{"compound": "AuAsO2", "space_group": "P21/m", "method": "PBEsol", "average volume per atom [Å^3/atom]": 14.5}
{"compound": "RhSi(100) on top of KBr(100)", "method": "r2SCAN+rVV10", "remark": "this method failed a lab check: work of separation", "work of separation W_sep [J m⁻²]": 0.642}